Task: estimate the r²SCAN+rVV10 result for Bi<sub>3</sub>N<sub>2</sub>Sr<sub>7</sub> (No. 65).
Answer: theoretical E<sub>gap</sub> 0.00 eV

Q: What does HSE06+D3(BJ) give for C<sub>20</sub>H<sub>20</sub>S<sub>2</sub> (No. 2) (external pressure of 2 GPa)?
A: The theoretical smallest valence-to-conduction band gap at the same k-point is 3.293 eV.

Q: What does r²SCAN+U give for Cu2MnTeO6 (R3)?
A: The shortest Te–O bond length is 1.93 Å, the shortest Cu–O bond length is 2.02 Å and the shortest Mn–O bond length is 2.09 Å.

Task: estimate the r2SCAN meta-GGA result for Ca<sub>2</sub>O<sub>6</sub>SrW (No. 148).
Answer: volume per atom 14.2 A^3/atom

Q: What does r2SCAN meta-GGA give for YLuLa6O2 (Pmma)?
A: The electronic density of states near the Fermi level (within about 0.4 eV) is 0.899 states/eV per atom.

Q: What does PBEsol+DMFT give for a neutral missing germanium atom (site 1 of 4) in GaGe<sub>5</sub>Mn<sub>6</sub>Sc (No. 187) (39 atoms/cell)?
A: The largest screened d-shell local moment in the paramagnetic phase is 2.433 μ_B and the highest instantaneous on-site magnetic moment of the d electrons is 2.921 μ_B.

Q: What does v2-sregTM give for AgLiO<sub>6</sub>Ta<sub>2</sub> (No. 146)?
A: The theoretical E<sub>gap</sub> is 2.56 eV.

Task: estimate the r2SCAN meta-GGA result for Ca3Mg7Cu4 (C2/m).
Answer: average net Bader charge per Ca atom 1.33 e, average net Bader charge per Mg atom 1.04 e and average net Bader charge per Cu atom -2.82 e

Q: What does r²SCAN+U give for In<sub>2</sub>MoO<sub>8</sub>U (No. 65) (remark: has imaginary modes)?
A: The minimum phonon frequency (negative if imaginary) is -383 cm⁻¹ and the ω<sub>max</sub> is 752 cm⁻¹.

Task: estimate the r²SCAN+rVV10 result for the (001) surface of PrSbTe (P4/nmm) (ending in Te over Pr).
Answer: shift of the outer Te atoms toward the vacuum, relative to the slab midplane 0.06 Å

Q: What does r²SCAN+rVV10 give for TiN (100)/ML ZrS<sub>2</sub>?
A: The unrelaxed work of adhesion is 1.05 J/m^2, the vertical separation d<sub>z</sub> at the interface is 2.74 Å, the WF of the contact is 2.92 eV and the change in E<sub>vac</sub> after adding the 2D layer is 2.32 eV.

Q: What does r2SCAN meta-GGA give for BiMg<sub>4</sub>Pd<sub>15</sub> (No. 123)?
A: The imaginary part of the dielectric constant due to interband transitions at 0.5 eV is 104, the imaginary part of the dielectric constant due to interband transitions at 0.75 eV is 56, the imaginary part of the dielectric constant due to interband transitions at 1 eV is 36, the imaginary part of the dielectric constant due to interband transitions at 1.25 eV is 27, the imaginary part of the dielectric constant due to interband transitions at 1.5 eV is 24 and the imaginary part of the dielectric constant due to interband transitions at 2 eV is 22.

Task: estimate the AM05 result for CoMn<sub>3</sub> (No. 221) (remark: doubtful).
Answer: electronic density of states near the Fermi level (within about 0.4 eV) 1.404 states/eV per atom

Task: estimate the vdW-DF3-opt1 result for the (110) surface of Nb5W4 (I4/mmm) (13.7 Å film) (remark: doubtful: it includes the strain energy of another functional's geometry).
Answer: surface energy per unit area 2.84 J/m^2

Task: estimate the r²SCAN+rVV10 result for C<sub>12</sub>H<sub>20</sub>MgN<sub>2</sub> (No. 2).
Answer: energy above the convex hull 148 meV/atom, cohesive energy (E<sub>coh</sub>) 4.43 eV per atom and ρ<sub>calc</sub> 1.18 g cm⁻³

Task: estimate the r2SCAN meta-GGA result for Al<sub>2</sub>Ru<sub>3</sub>Zr (No. 123).
Answer: mean imaginary part of the interband dielectric function from 800 to 2500 nm 15

Q: What does r²SCAN+U give for Rb4LaNp3O12 (C2/m)?
A: The ρ<sub>calc</sub> is 6.90 g cm⁻³.

Task: estimate the r²SCAN with HSE06 band edges result for a missing zinc atom in BiO<sub>3</sub>Zn (No. 146) (3a site at x = 0, y = 0, z = 0.77, in equilibrium with the competing phases the host would decompose into) (remark: further charges may be stable).
Answer: energy of defect formation with the Fermi level at the gap centre 0.23 eV

Q: What does optB88-vdW give for half-Heusler MnPtSn?
A: The ΔH<sub>f</sub> is -0.31 eV per atom.

Q: What does r2SCAN meta-GGA give for CuGa<sub>3</sub>Ge<sub>2</sub>La<sub>3</sub> (No. 189)?
A: The g(E<sub>F</sub>) is 0.47 per eV per atom.

Task: estimate the r2SCAN meta-GGA result for Ag<sub>4</sub>Zn (No. 166).
Answer: Drude plasma frequency 8.60 eV, Fermi velocity v<sub>F</sub> (rms) 14.1 ×10⁵ m/s, interconnect figure of merit ρλ 9.61 ×10⁻¹⁶ Ω m², minimum plasma frequency 8.57 eV, maximum Drude plasma frequency 8.61 eV and product of resistivity and electron mean free path along the most favourable axis 9.39 ×10⁻¹⁶ Ω m²

Q: What does r2SCAN meta-GGA give for CsGaInO<sub>4</sub>Rb (No. 10)?
A: The theoretical E<sub>gap</sub> is 2.77 eV.

Task: estimate the r2SCAN meta-GGA result for AsGa<sub>4</sub>NPSb (No. 82).
Answer: lowest zone-center optical phonon frequency (negative if imaginary) 90.39 cm⁻¹

Task: estimate the r²SCAN+U result for F<sub>6</sub>FeSi (No. 2).
Answer: average Bader volume per Fe atom 9.6 Å³, average Bader volume per Si atom 2.3 Å³ and average Bader volume per F atom 13.3 Å³